Calculated properties

According to r²SCAN+DMFT at 600 K with a fixed double counting, Zn5Co3 (space group P4/mmm) (remark: with mostly assumed scattering) has a κe(600 K) from paramagnetic DMFT of 30.5 W m⁻¹ K⁻¹.